Simulation summary

LaLuO3 in R-3, holes
functional: r2SCAN+SOC
thermoelectric power at 300 K and a carrier density of 1e+18 cm⁻³: 728 uV/K
thermoelectric power at 300 K and a carrier density of 1e+19 cm⁻³: 529 uV/K
thermoelectric power at 300 K and a carrier density of 1e+20 cm⁻³: 332 uV/K
thermoelectric power at 300 K and a carrier density of 1e+21 cm⁻³: 140 uV/K

Cs2Hg3Sn2S8 in P-1, negative charge carriers (e⁻)
functional: HSE06+SOC
thermoelectric power at 300 K and a carrier density of 1e+18 cm⁻³: -354 uV/K
thermoelectric power at 300 K and a carrier density of 1e+19 cm⁻³: -169 uV/K
thermoelectric power at 300 K and a carrier density of 1e+20 cm⁻³: -52 uV/K

ordered Sn0.5Ge0.5Te in Pm, p-type conduction
functional: HSE06+SOC
thermoelectric power at 300 K and a carrier density of 1e+19 cm⁻³: 107 uV/K
thermoelectric power at 300 K and a carrier density of 1e+20 cm⁻³: 95 uV/K

Cu3AsSeS3 in Cm, holes
functional: HSE06+SOC
thermoelectric power at 300 K and a carrier density of 1e+18 cm⁻³: 485 uV/K
thermoelectric power at 300 K and a carrier density of 1e+19 cm⁻³: 303 uV/K
thermoelectric power at 300 K and a carrier density of 1e+20 cm⁻³: 160 uV/K
thermoelectric power at 300 K and a carrier density of 1e+21 cm⁻³: 55 uV/K

CaSeO3 in P2_1/c, negative charge carriers (e⁻)
functional: r2SCAN+SOC
thermoelectric power at 300 K and a carrier density of 1e+18 cm⁻³: -598 uV/K
thermoelectric power at 300 K and a carrier density of 1e+19 cm⁻³: -400 uV/K
thermoelectric power at 300 K and a carrier density of 1e+20 cm⁻³: -206 uV/K
thermoelectric power at 300 K and a carrier density of 1e+21 cm⁻³: -69 uV/K

Mg3WO6 in R-3, p-type conduction
functional: HSE06+SOC
remark: The holes are so heavy that they may hop rather than move in bands, which the calculation assumes
thermoelectric power at 300 K and a carrier density of 1e+18 cm⁻³: 784 uV/K
thermoelectric power at 300 K and a carrier density of 1e+19 cm⁻³: 585 uV/K
thermoelectric power at 300 K and a carrier density of 1e+20 cm⁻³: 386 uV/K
thermoelectric power at 300 K and a carrier density of 1e+21 cm⁻³: 181 uV/K

aluminate sodalite Cd4Al6O12S, p-type conduction
functional: r2SCAN+SOC
remark: The holes are so heavy that they may hop rather than move in bands, which the calculation assumes
thermoelectric power at 300 K and a carrier density of 1e+18 cm⁻³: 864 uV/K
thermoelectric power at 300 K and a carrier density of 1e+19 cm⁻³: 666 uV/K
thermoelectric power at 300 K and a carrier density of 1e+20 cm⁻³: 468 uV/K
thermoelectric power at 300 K and a carrier density of 1e+21 cm⁻³: 270 uV/K

ordered Sr0.2Ca0.8Se in C2/m, negative charge carriers (e⁻)
functional: r2SCAN+SOC
thermoelectric power at 300 K and a carrier density of 1e+18 cm⁻³: -495 uV/K
thermoelectric power at 300 K and a carrier density of 1e+19 cm⁻³: -299 uV/K
thermoelectric power at 300 K and a carrier density of 1e+20 cm⁻³: -124 uV/K
thermoelectric power at 300 K and a carrier density of 1e+21 cm⁻³: -32 uV/K

Ba3ZnTa2O9 in P-3m1, negative charge carriers (e⁻)
functional: HSE06+SOC
thermoelectric power at 300 K and a carrier density of 1e+18 cm⁻³: -478 uV/K
thermoelectric power at 300 K and a carrier density of 1e+19 cm⁻³: -284 uV/K
thermoelectric power at 300 K and a carrier density of 1e+20 cm⁻³: -124 uV/K
thermoelectric power at 300 K and a carrier density of 1e+21 cm⁻³: -72 uV/K

Bi2MgSe4 in R-3m, p-type conduction
functional: HSE06+SOC
thermoelectric power at 300 K and a carrier density of 1e+18 cm⁻³: 360 uV/K
thermoelectric power at 300 K and a carrier density of 1e+19 cm⁻³: 180 uV/K
thermoelectric power at 300 K and a carrier density of 1e+20 cm⁻³: 71 uV/K
thermoelectric power at 300 K and a carrier density of 1e+21 cm⁻³: 18 uV/K

MgAuO2 in Cmmm, p-type conduction
functional: HSE06+SOC
thermoelectric power at 300 K and a carrier density of 1e+18 cm⁻³: 390 uV/K
thermoelectric power at 300 K and a carrier density of 1e+19 cm⁻³: 201 uV/K
thermoelectric power at 300 K and a carrier density of 1e+20 cm⁻³: 64 uV/K

CaTiN2 in Pmmn, negative charge carriers (e⁻)
functional: HSE06+SOC
thermoelectric power at 300 K and a carrier density of 1e+18 cm⁻³: -478 uV/K
thermoelectric power at 300 K and a carrier density of 1e+19 cm⁻³: -280 uV/K
thermoelectric power at 300 K and a carrier density of 1e+20 cm⁻³: -91 uV/K

PtF4 in Fdd2, negative charge carriers (e⁻)
functional: r2SCAN+SOC
remark: The electrons are so heavy that they may hop rather than move in bands, which the calculation assumes
thermoelectric power at 300 K and a carrier density of 1e+18 cm⁻³: -784 uV/K
thermoelectric power at 300 K and a carrier density of 1e+19 cm⁻³: -586 uV/K
thermoelectric power at 300 K and a carrier density of 1e+20 cm⁻³: -387 uV/K
thermoelectric power at 300 K and a carrier density of 1e+21 cm⁻³: -193 uV/K

langasite-type Ba3Ga3NbSi2O14, p-type conduction
functional: HSE06+SOC
thermoelectric power at 300 K and a carrier density of 1e+18 cm⁻³: 702 uV/K
thermoelectric power at 300 K and a carrier density of 1e+19 cm⁻³: 504 uV/K
thermoelectric power at 300 K and a carrier density of 1e+20 cm⁻³: 306 uV/K
thermoelectric power at 300 K and a carrier density of 1e+21 cm⁻³: 115 uV/K

PdV2O6 in C2/c, electrons
functional: HSE06+SOC
thermoelectric power at 300 K and a carrier density of 1e+18 cm⁻³: -579 uV/K
thermoelectric power at 300 K and a carrier density of 1e+19 cm⁻³: -382 uV/K
thermoelectric power at 300 K and a carrier density of 1e+20 cm⁻³: -197 uV/K
thermoelectric power at 300 K and a carrier density of 1e+21 cm⁻³: -74 uV/K

CaSn2Se3 in Immm, negative charge carriers (e⁻)
functional: r2SCAN+SOC
remark: The undoped crystal's own electrons and holes change the coefficient by 10 μV/K or more up to 10¹⁸ per cm³ at 600 K and up to 10¹⁹ at 900 K, and the second set's often at heavier doping and lower temperature too. Those values hang on the gap, and on giving electrons and holes the same relaxation time. r2SCAN usually makes a gap too narrow. HSE06 gives these bands a gap of 0.72 eV
thermoelectric power at 300 K and a carrier density of 1e+18 cm⁻³: -415 uV/K
thermoelectric power at 300 K and a carrier density of 1e+19 cm⁻³: -230 uV/K
thermoelectric power at 300 K and a carrier density of 1e+20 cm⁻³: -107 uV/K
thermoelectric power at 300 K and a carrier density of 1e+21 cm⁻³: -31 uV/K

PbZrO3 in Cm, p-type conduction
functional: HSE06+SOC
thermoelectric power at 300 K and a carrier density of 1e+18 cm⁻³: 471 uV/K
thermoelectric power at 300 K and a carrier density of 1e+19 cm⁻³: 279 uV/K
thermoelectric power at 300 K and a carrier density of 1e+20 cm⁻³: 134 uV/K
thermoelectric power at 300 K and a carrier density of 1e+21 cm⁻³: 55 uV/K

tetragonal Ba2MgSi2O7, p-type conduction
functional: HSE06+SOC
remark: The holes are so heavy that they may hop rather than move in bands, which the calculation assumes
thermoelectric power at 300 K and a carrier density of 1e+18 cm⁻³: 773 uV/K
thermoelectric power at 300 K and a carrier density of 1e+19 cm⁻³: 574 uV/K
thermoelectric power at 300 K and a carrier density of 1e+20 cm⁻³: 376 uV/K
thermoelectric power at 300 K and a carrier density of 1e+21 cm⁻³: 176 uV/K

zinc-blende BeO, negative charge carriers (e⁻)
functional: r2SCAN+SOC
thermoelectric power at 300 K and a carrier density of 1e+18 cm⁻³: -496 uV/K
thermoelectric power at 300 K and a carrier density of 1e+19 cm⁻³: -300 uV/K
thermoelectric power at 300 K and a carrier density of 1e+20 cm⁻³: -125 uV/K
thermoelectric power at 300 K and a carrier density of 1e+21 cm⁻³: -31 uV/K

PbHfS3 in Pnma, p-type conduction
functional: r2SCAN+SOC
thermoelectric power at 300 K and a carrier density of 1e+18 cm⁻³: 556 uV/K
thermoelectric power at 300 K and a carrier density of 1e+19 cm⁻³: 360 uV/K
thermoelectric power at 300 K and a carrier density of 1e+20 cm⁻³: 181 uV/K
thermoelectric power at 300 K and a carrier density of 1e+21 cm⁻³: 43 uV/K

Ba4PtTi2O10 in Cmce, electrons
functional: HSE06+SOC
thermoelectric power at 300 K and a carrier density of 1e+18 cm⁻³: -622 uV/K
thermoelectric power at 300 K and a carrier density of 1e+19 cm⁻³: -423 uV/K
thermoelectric power at 300 K and a carrier density of 1e+20 cm⁻³: -228 uV/K
thermoelectric power at 300 K and a carrier density of 1e+21 cm⁻³: -73 uV/K

ordered Ga0.875Al0.125Sb in F-43m, negative charge carriers (e⁻)
functional: HSE06+SOC
thermoelectric power at 300 K and a carrier density of 1e+18 cm⁻³: -223 uV/K
thermoelectric power at 300 K and a carrier density of 1e+19 cm⁻³: -169 uV/K
thermoelectric power at 300 K and a carrier density of 1e+20 cm⁻³: -70 uV/K

NbNiB2 in Pnma, negative charge carriers (e⁻)
functional: r2SCAN+SOC
remark: The undoped crystal's own electrons and holes change the coefficient by 10 μV/K or more up to 10²¹ per cm³ at 300 K, up to 10²¹ at 600 K and up to 10²¹ at 900 K, and the second set's often at heavier doping and lower temperature too. Those values hang on the overlap, and on giving electrons and holes the same relaxation time. r2SCAN can close a real gap
thermoelectric power at 300 K and a carrier density of 1e+18 cm⁻³: -2 uV/K
thermoelectric power at 300 K and a carrier density of 1e+19 cm⁻³: -2 uV/K

KAuTe in P6_3/mmc, negative charge carriers (e⁻)
functional: r2SCAN+SOC
remark: The undoped crystal's own electrons and holes change the coefficient by 10 μV/K or more up to 10¹⁹ per cm³ at 300 K, up to 10¹⁹ at 600 K and up to 10²⁰ at 900 K, and the second set's often at heavier doping and lower temperature too. Those values hang on the overlap, and on giving electrons and holes the same relaxation time. r2SCAN can close a real gap
thermoelectric power at 300 K and a carrier density of 1e+18 cm⁻³: -52 uV/K
thermoelectric power at 300 K and a carrier density of 1e+19 cm⁻³: -61 uV/K
thermoelectric power at 300 K and a carrier density of 1e+20 cm⁻³: -29 uV/K

La2Ti4O11 in C2/c, holes
functional: r2SCAN+SOC
thermoelectric power at 300 K and a carrier density of 1e+18 cm⁻³: 729 uV/K
thermoelectric power at 300 K and a carrier density of 1e+19 cm⁻³: 531 uV/K
thermoelectric power at 300 K and a carrier density of 1e+20 cm⁻³: 333 uV/K
thermoelectric power at 300 K and a carrier density of 1e+21 cm⁻³: 139 uV/K

In4Se3 in Pnnm, negative charge carriers (e⁻)
functional: r2SCAN+SOC
remark: The undoped crystal's own electrons and holes change the coefficient by 10 μV/K or more up to 10¹⁸ per cm³ at 600 K and up to 10¹⁹ at 900 K, and the second set's often at heavier doping and lower temperature too. Those values hang on the gap, and on giving electrons and holes the same relaxation time. r2SCAN usually makes a gap too narrow. HSE06 gives these bands a gap of 0.59 eV
thermoelectric power at 300 K and a carrier density of 1e+18 cm⁻³: -285 uV/K
thermoelectric power at 300 K and a carrier density of 1e+19 cm⁻³: -111 uV/K
thermoelectric power at 300 K and a carrier density of 1e+20 cm⁻³: -48 uV/K

C2H3KS3 in P2_1/c, negative charge carriers (e⁻)
functional: r2SCAN+SOC
thermoelectric power at 300 K and a carrier density of 1e+18 cm⁻³: -704 uV/K
thermoelectric power at 300 K and a carrier density of 1e+19 cm⁻³: -506 uV/K
thermoelectric power at 300 K and a carrier density of 1e+20 cm⁻³: -308 uV/K
thermoelectric power at 300 K and a carrier density of 1e+21 cm⁻³: -111 uV/K

AgScP2Se6 in P-31c, negative charge carriers (e⁻)
functional: HSE06+SOC
thermoelectric power at 300 K and a carrier density of 1e+18 cm⁻³: -684 uV/K
thermoelectric power at 300 K and a carrier density of 1e+19 cm⁻³: -486 uV/K
thermoelectric power at 300 K and a carrier density of 1e+20 cm⁻³: -286 uV/K
thermoelectric power at 300 K and a carrier density of 1e+21 cm⁻³: -97 uV/K

C14H24Ag2F4O4S4 in P-1, negative charge carriers (e⁻)
functional: HSE06+SOC
remark: The electrons are so heavy that they may hop rather than move in bands, which the calculation assumes
thermoelectric power at 300 K and a carrier density of 1e+18 cm⁻³: -676 uV/K
thermoelectric power at 300 K and a carrier density of 1e+19 cm⁻³: -477 uV/K
thermoelectric power at 300 K and a carrier density of 1e+20 cm⁻³: -280 uV/K
thermoelectric power at 300 K and a carrier density of 1e+21 cm⁻³: -81 uV/K

ordered Hg0.5Cd0.5Te in P3m1, p-type conduction
functional: HSE06+SOC
thermoelectric power at 300 K and a carrier density of 1e+18 cm⁻³: 403 uV/K
thermoelectric power at 300 K and a carrier density of 1e+19 cm⁻³: 227 uV/K
thermoelectric power at 300 K and a carrier density of 1e+20 cm⁻³: 96 uV/K
thermoelectric power at 300 K and a carrier density of 1e+21 cm⁻³: 24 uV/K

Ca3SnH2 in Cmcm, p-type conduction
functional: r2SCAN+SOC
remark: The undoped crystal's own electrons and holes change the coefficient by 10 μV/K or more up to 10¹⁹ per cm³ at 600 K and up to 10²⁰ at 900 K, and the second set's often at heavier doping and lower temperature too. Those values, of which some even have their sign reversed, hang on the gap, and on giving electrons and holes the same relaxation time. r2SCAN usually makes a gap too narrow. HSE06 gives these bands a gap of 0.51 eV
thermoelectric power at 300 K and a carrier density of 1e+18 cm⁻³: 458 uV/K
thermoelectric power at 300 K and a carrier density of 1e+19 cm⁻³: 265 uV/K
thermoelectric power at 300 K and a carrier density of 1e+20 cm⁻³: 106 uV/K
thermoelectric power at 300 K and a carrier density of 1e+21 cm⁻³: 70 uV/K

Ba8In8O19 in Cm, negative charge carriers (e⁻)
functional: HSE06+SOC
thermoelectric power at 300 K and a carrier density of 1e+18 cm⁻³: -413 uV/K
thermoelectric power at 300 K and a carrier density of 1e+19 cm⁻³: -221 uV/K
thermoelectric power at 300 K and a carrier density of 1e+20 cm⁻³: -73 uV/K
thermoelectric power at 300 K and a carrier density of 1e+21 cm⁻³: -11 uV/K